DFT results

[HSE06] rhombohedral DyOF, vacant Dy site (remark: 4f levels left out): transition level below conduction band (+3/+1) = 5.76 eV, transition level above valence band (+1/0) = 1.94 eV, transition level below conduction band (+1/0) = 4.73 eV
[r2SCAN with HSE06 band edges] K6Si2O7 in P21/c, C on O's site, site 2a at 0 0 0: transition level below conduction band (+2/+1) = 4.67 eV, transition level above valence band (+1/0) = 1.61 eV, transition level below conduction band (+1/0) = 3.65 eV, transition level above valence band (0/-1) = 3.63 eV, transition level below conduction band (0/-1) = 1.62 eV
[r2SCAN with HSE06 band edges] Al2SnB2O6F2 in I41/amd, vacant B site: transition level below conduction band (+1/-1) = 4.36 eV, transition level above valence band (-1/-2) = 2.43 eV, transition level below conduction band (-1/-2) = 2.90 eV, transition level above valence band (-2/-3) = 3.57 eV, transition level below conduction band (-2/-3) = 1.76 eV
[r2SCAN with HSE06 band edges] Ba4B2ON4 in Cmce, Co on Ba's site, site 8f at 0 0.19 0.31: transition level below conduction band (+2/+1) = 3.67 eV, transition level above valence band (+1/0) = 1.40 eV, transition level below conduction band (+1/0) = 2.60 eV, transition level above valence band (0/-1) = 2.29 eV, transition level below conduction band (0/-1) = 1.71 eV